Computed values

BaRu2Ge2 in #70 | r2SCAN | unit cell volume (40 atoms) 864.7 Å³
In2GaAl2As5 in #119 | PBEsol | volume of the conventional unit cell 497.7 Å³ | number of atoms in the cell 20
Co2PdPt2 in Cmmm | r2SCAN | cell volume V (20 atoms) 273.4 Å³
CdAlInSeTe3 in #1 | r²SCAN+D3(BJ)-ATM | volume of the unit cell 224.6 Å³ | number of atoms in the cell 7